Calculated properties

We ran r²SCAN on Ba/La site exchange in Ba2 La1 Nb1 O6 (space group C2/m) (charge: 0) and found that its formation energy of a pair of neighbouring anti-site defects is 1.41 eV.